Simulation summary

r2SCAN+rVV10 run on orthorhombic Cs2TlGeCl5 (Cmc21) finished: E_hull = 40 meV per atom, E_coh = 3.25 eV per atom, ρ_calc = 4.08 g/cc, DFT+SOC formation energy = -1.619 eV per atom